Simulation summary

DFT (PBEsol) predicts that monoclinic LaY3In4S12 in Pm (remark: doubtful: the cell and its end members may not have kept one structure) has a mixing enthalpy with respect to Pnma YInS3 and Pnma LaInS3 of 1.870 meV atom⁻¹.